crystal & space group & functional & result \\
\hline
CeMg$_{2}$Si$_{2}$ & P4/mmm & DFT (r2SCAN) & spectral reflectance R(λ) at 450 nm 51 %; spectral reflectance R(λ) at 550 nm 51 %; spectral reflectance R(λ) at 633 nm 48 %; spectral reflectance R(λ) at 650 nm 49 % \\
C$_{15}$H$_{14}$O$_{2}$S & P-1 & r2SCAN+rVV10 shifted to the HSE06 gap & n (λ = 589 nm, E nearly ⊥ bc) 1.56; n(589 nm) at 36° from the b axis 2.02; n(589 nm) at 44° from c 2.54 \\
CdF$_{2}$(110)/CaF$_{2}$(110) stack, lattice match 2 & - & r2SCAN+rVV10 & separation work 1.70 J/m^2; minimum interfacial distance 2.33 angstrom; dipole-induced potential shift at the interface 0.501 eV \\
PdCuZn & P2$_{1}$/m & DFT (r2SCAN) & resistivity–mean free path product along the worst axis 8.75 ×10⁻¹⁶ Ω m² \\